| compound | space group | case | functional | remark | result |
|---|---|---|---|---|---|
| MoTeO6 | R-3 | O_i center | r2SCAN with HSE06 band edges | - | zero-phonon line for hole capture in charge state +1 1.46 eV; Franck–Condon shift for hole capture at charge +1 1.26 eV |
| ScCs3S3 | C2/m | - | r2SCAN+rVV10 | - | ΔE_hull 0.0 meV atom⁻¹; cohesive energy E_c 3.98 eV/atom; ρ 3.46 g cm⁻³ |
| CaCoP2O7 | P-1 | at 600 K | r2SCAN+U | - | wavenumber below which modes carry 50% of the heat in a polycrystal with 100 nm grains 102 1/cm; wavenumber below which modes carry 90% of the heat in a polycrystal with 100 nm grains 947 1/cm |
| PdSBr2 | P-1 | - | r2SCAN+rVV10 | - | principal component of the electric field gradient at the sulfur site 20.7 ×10²¹ V/m²; S-site field-gradient asymmetry parameter 0.18; S quadrupolar coupling constant C_Q (absolute value) 34.7 MHz; highest S NQR frequency 17.4 MHz |
| La2IrPd3In2 | P3m1 | - | r2SCAN | - | imaginary part of the interband dielectric function at 0.5 eV 101; imaginary part of the interband dielectric function at 0.75 eV 51; imaginary part of the interband dielectric function at 1 eV 29; imaginary part of the interband dielectric function at 1.25 eV 20; imaginary part of the interband dielectric function at 1.5 eV 17; imaginary part of the interband dielectric function at 2 eV 11 |
| Fr4HgBi2 | R-3m | - | r2SCAN+rVV10 | - | average Fr Bader charge 0.67 e; average Hg Bader charge -0.47 e; average Bi Bader charge -1.10 e |
| NiTaRb2Se4 | Fddd | - | r2SCAN+rVV10 | - | principal component of the electric field gradient at the rubidium site 1.94 ×10²¹ V/m²; Rb-site field-gradient asymmetry parameter 0.78; Rb quadrupolar coupling constant C_Q (absolute value) 6.28 MHz; highest Rb NQR frequency 3.44 MHz; principal component of the electric field gradient at the nickel site -16.9 ×10²¹ V/m²; Ni-site field-gradient asymmetry parameter 0.16 |
| SnCr2MgSe6 | R3 | - | r2SCAN | - | Bader volume averaged over Mg sites 6.0 Å3; Bader volume averaged over Cr sites 11.1 Å3; Bader volume averaged over Sn sites 17.2 Å3; Bader volume averaged over Se sites 29.4 Å3 |
| Ba3Y2Zr2Si16N28 | P3m1 | - | r2SCAN | - | E_form -1.41 eV/atom |
| rock-salt CdTe | Fm-3m | - | r2SCAN+rVV10 | - | Fermi-level density of states g(E_F) in the presence of SOC 0.44 per eV per atom |
| KCNS | Pbcm | +1% uniaxial strain along [100] | PBEsol | without LO-TO splitting | highest optical phonon frequency at Γ 2060 1/cm |
| C4H12Br4FeAs | F-43m | at 1 GPa | HSEsol | - | harmonic average of the effective mass of holes over crystal directions 0.972 m_0; maximum local spin moment 3.975 μ_B |